{"compound": "CaY6Te8", "space_group": "Fm-3m", "method": "r2SCAN+rVV10", "plasma energy [eV]": 3.92, "root-mean-square Fermi velocity [×10⁵ m/s]": 7.46, "product of electrical resistivity ρ and carrier mean free path λ [×10⁻¹⁶ Ω m²]": 25.1}
{"compound": "Ba3BiBO3", "space_group": "P63/mmc", "method": "r2SCAN+rVV10", "calculated energy gap [eV]": 1.86}
{"compound": "ordered AgIn0.5Ga0.5Te2", "space_group": "I-42m", "method": "r²SCAN", "remark": "without LO-TO splitting", "top zone-centre optical mode [cm⁻¹]": 208}
{"compound": "Mg3VO4", "space_group": "P2/c", "system": "calculated at 300 K", "method": "r2SCAN+U", "phonon frequency at 50% of cumulative κ_lat (grain size 100 nm) [cm⁻¹]": 181, "phonon frequency at 90% of cumulative κ_lat (grain size 100 nm) [cm⁻¹]": 347}
{"compound": "Sc6Se2S", "space_group": "P21/c", "method": "r²SCAN", "elastic tensor component C46 [GPa]": 5.8}
{"compound": "Cs3TcH8", "space_group": "I-42m", "method": "r²SCAN", "ΔE_hull [meV atom⁻¹]": 0.0, "E_coh [eV per atom]": 2.54, "ρ [g/cm³]": 4.10}
{"compound": "FeGe(OH)6", "space_group": "P1", "method": "BLYP", "heat of formation [eV per atom]": -1.08}
{"compound": "KCa(CO3)F", "space_group": "P-6m2", "system": "holes", "method": "HSE06 + SOC", "thermoelectric power (TEP) at 900 K with doping of 1e+18 per cubic centimetre [uV/K]": 737, "thermoelectric power (TEP) at 900 K with doping of 1e+19 per cubic centimetre [uV/K]": 539, "thermoelectric power (TEP) at 900 K with doping of 1e+20 per cubic centimetre [uV/K]": 340, "thermoelectric power (TEP) at 900 K with doping of 1e+21 per cubic centimetre [uV/K]": 144}
{"compound": "Sr7Bi8O24", "space_group": "P1", "method": "SCAN", "atomic volume [Å^3/atom]": 15.5}
{"compound": "Ba2Zr6O13", "space_group": "C2/m", "method": "r²SCAN", "reflectivity (450 nm) [%]": 14, "reflectivity (550 nm) [%]": 11, "reflectivity (633 nm) [%]": 12, "reflectivity (650 nm) [%]": 13}
{"compound": "Sr3Ga2O6", "space_group": "I4/mmm", "system": "(001) surface, terminated by O over Sr, from the bulk band edges", "method": "HSE06", "VBM depth below vacuum [eV]": 5.07}
{"compound": "AgGaSe2", "space_group": "Pmn21", "expt.": "AgGaSe2 (I-42d): formation enthalpy -239.4 kJ/mol (298 K, EMF)", "method": "r²SCAN", "heat of formation [eV per atom]": -0.45}
{"compound": "Mn3VSb2(PO4)6", "space_group": "R3", "method": "r2SCAN+U shifted to the HSE06 gap", "calculated energy difference ΔE (absorption onset minus band gap) [eV]": 0.05, "direct optical absorption onset E_onset at 10 μm⁻¹ [eV]": 1.77, "α at 589 nm (direct transitions only) [per μm]": 7.3, "ideal PCE at 0.5 μm absorber thickness (direct transitions only) [%]": 23.3}
{"compound": "Sr3In4Pb", "space_group": "Cmcm", "method": "HSE06 + SOC", "undoped thermopower at 300 K with ∇T along a [uV/K]": 9, "undoped thermopower at 600 K with ∇T along a [uV/K]": 14, "undoped thermopower at 900 K with ∇T along a [uV/K]": 14, "thermopower S (undoped, b direction, 300 K) [uV/K]": 3, "thermopower S (undoped, b direction, 600 K) [uV/K]": 3, "thermopower S (undoped, b direction, 900 K) [uV/K]": 1}
{"compound": "Y3HfO", "space_group": "Pm-3m", "method": "LDA", "average DOS within approximately ±0.2 eV of the Fermi level [states/eV per atom]": 1.220, "Hill shear modulus [GPa]": 46.26, "Hill-averaged Young's modulus [GPa]": 118.7, "second-order elastic constant C11 [GPa]": 130.1, "second-order elastic constant C12 [GPa]": 71.25, "second-order elastic constant C44 [GPa]": 62.67}
{"compound": "SrCaGaGeN", "space_group": "P21/m", "method": "r2SCAN + SOC", "remark": "The undoped crystal's own electrons and holes change the coefficient by 10 μV/K or more up to 10¹⁸ per cm³ at 300 K, up to 10¹⁹ at 600 K and up to 10²⁰ at 900 K, and the second set's often at heavier doping and lower temperature too. Those values hang on the gap, and on giving electrons and holes the same relaxation time. r2SCAN usually makes a gap too narrow. HSE06 gives these bands a gap of 0.49 eV", "relaxation-time-normalized electrical conductivity of the undoped crystal along its most conductive axis at 300 K [×10¹⁸ per Ω m s]": 0.22, "relaxation-time-normalized electrical conductivity of the undoped crystal along its most conductive axis at 600 K [×10¹⁸ per Ω m s]": 3.7, "relaxation-time-normalized electrical conductivity of the undoped crystal along its most conductive axis at 900 K [×10¹⁸ per Ω m s]": 12, "undoped electrical conductivity normalised by relaxation time τ (second principal axis, 300 K) [×10¹⁸ per Ω m s]": 0.040, "undoped electrical conductivity normalised by relaxation time τ (second principal axis, 600 K) [×10¹⁸ per Ω m s]": 0.61, "undoped electrical conductivity normalised by relaxation time τ (second principal axis, 900 K) [×10¹⁸ per Ω m s]": 1.8}
{"compound": "Ca2Ni3CuGa4", "space_group": "P-4m2", "method": "r²SCAN", "bulk modulus B [GPa]": 94}
{"compound": "Ra2SrUO6", "space_group": "P21/c", "method": "r2SCAN shifted to the HSE06 gap", "refractive index along the b axis at 589 nm": 1.97, "refractive index n for 589 nm light polarised almost normal to the a–b plane": 1.97, "RI at 589 nm (vibration direction 10° from a)": 1.98}
{"compound": "Ti5Fe4Au", "space_group": "P4/mmm", "method": "PBEsol", "bulk modulus B [GPa]": 194}
{"compound": "Pb8Cd(BO3)6", "space_group": "R-3", "method": "r2SCAN shifted to the HSE06 gap", "ordinary refractive index at 589 nm": 2.08, "RI at 589 nm (along c)": 1.99}
{"compound": "P63mc PbI2(0001) [4H polytype] on P212121 BeO2H2(101)", "method": "r2SCAN+rVV10 with HSE06 band edges", "valence band lineup (PbI2 measured from BeO2H2) [eV]": 2.86, "conduction band lineup (PbI2 measured from BeO2H2) [eV]": -2.55}
{"compound": "GaAl4N2P3", "space_group": "I-4m2", "system": "(001) biaxial strain, ε = +1.6%", "method": "HISS+SOC", "atomic volume [Å^3/atom]": 15.7}
{"compound": "Ba5Rh2Zn5", "space_group": "C2/m", "method": "r²SCAN", "density of states at the Fermi level [per eV per atom]": 0.58}
{"compound": "LuTi2Ga4", "space_group": "I4/mmm", "method": "HSE06", "frequency of the lowest Γ-point optical mode (negative values denote imaginary frequencies) [cm⁻¹]": 81.00}